Computed values

We ran PBEsol on Co1 Mg3 O6 (R-3) and found that its volume of the unit cell (hexagonal axes) is 603.7 Å³, its number of formula units Z is 6 and its volume per atom is 10.06 Å³. We ran r2SCAN+rVV10 on Cu1 In5 S4 Se4 (F-43m) and found that its cell volume V is 1322 Å³, its number of formula units Z is 4 and its volume per atom is 23.60 Å³. When Se2 Sn1 Te2 Ti1 (P2/m) is calculated with rVV10, the cell volume (6 atoms) is 171.4 Å³. We ran PBE0 on Cl3 Zr1 (Pmmn) and found that its unit cell volume is 539.8 Å³, its number of formula units Z is 4 and its volume per atom is 33.74 Å³. When Al1 Bi1 Ga1 P1 (Ima2) is calculated with PET-OMat-S (machine-learned potential), the volume of the conventional unit cell (Z = 8) is 854.0 Å³. We ran PBE on Hf1 Mo4 Si3 (C2/m) and found that its volume of the unit cell is 483.2 Å³ and its number of atoms in the cell is 32. We ran PBE on Mo1 N2 W1 (P3m1) and found that its conventional cell volume (8 atoms) is 81.68 Å³. We ran PBEsol on Cd1 Pb2 S2 Se1 (Imm2) and found that its unit cell volume is 295.7 Å³, its number of formula units Z is 2 and its volume per atom is 24.64 Å³. When Br8 Li2 Pa1 Rb1 (C2/m) is calculated with r2SCAN+rVV10, the unit cell volume (Z = 2) is 888.5 Å³. When As4 Ca3 Cu4 F4 Pb1 (I4mm) is calculated with PET-MAD-S 1.6 (machine-learned potential), the volume of the unit cell (32 atoms) is 545.7 Å³. When Al2 Ti1 (I4/mmm) is calculated with PBE, the volume of the unit cell is 97.59 Å³ and the number of atoms in the cell is 6. We ran PBEsol on Ir1 Se2 (P4_2/mnm) and found that its unit cell volume is 122.2 Å³, its number of atoms in the cell is 6 and its volume per atom is 20.37 Å³. We ran r2SCAN on Al6 Gd5 La1 O18 (P321) and found that its volume of the conventional unit cell (Z = 1) is 312.0 Å³ and its volume per atom is 10.40 Å³. When Dy1 La1 Rb2 Se4 (P2/m) is calculated with r2SCAN+rVV10, the unit cell volume (8 atoms) is 254.6 Å³. When Li3TaO4 (I-42m) is calculated with r2SCAN, the conventional cell volume (16 atoms) is 181.3 Å³. We ran PET-MAD-S 1.6 (machine-learned potential) on Ti3 Zn4 Zr1 (P4mm) and found that its unit cell volume is 130.8 Å³ and its number of formula units Z is 1.